When an Al_Ge center in zinc-blende GeSi is calculated with r2SCAN with HSE06 band edges, the transition level above valence band (0/-1) is 0.03 eV and the transition level below conduction band (0/-1) is 1.07 eV.
When a N_S center in Li4P2S6 [P-3m1, trigonal] (Wyck. 6i, x/a = 0.44, y/b = 0.56, z/c = 0.75) is calculated with DFT-HSE06, the transition level above valence band (+1/0) is 0.36 eV, the transition level below conduction band (+1/0) is 3.36 eV, the transition level above valence band (0/-1) is 0.58 eV and the transition level below conduction band (0/-1) is 3.14 eV.